First-principles data

According to r2SCAN meta-GGA, Al$_{7}$BN$_{8}$ in Cm, No. 8 has a RI for light linearly polarised in the direction θ = 1° (from z), φ = 0° (from x) of 2.069, a n (E ∥ b) of 2.075 and a refractive index for light polarized along the a axis of 2.106.

At the r²SCAN and r²SCAN+rVV10 level, LiTcO$_{4}$·3H$_{2}$O in P6$_{3}$mc, No. 186 shows a refractive index for light polarized perpendicular to the c axis of 1.684 and a n (E ∥ c) of 1.615.

At the r²SCAN and r²SCAN+rVV10 level, Sr$_{3}$GeSe$_{4}$ in Pmm2, No. 25 shows a refractive index for light polarized along the a axis of 2.780, a n (E ∥ b) of 2.501 and a n (E ∥ c) of 2.455.

At the r2SCAN meta-GGA level, AgCu$_{2}$NbSe$_{4}$ in P-42m, No. 111 shows a refractive index for light polarized perpendicular to the c axis of 2.614 and a n (E ∥ c) of 2.469.

According to r2SCAN meta-GGA, GaAlO$_{3}$ in R32, No. 155 has a refractive index for light polarized perpendicular to the c axis of 1.879 and a n (E ∥ c) of 1.856.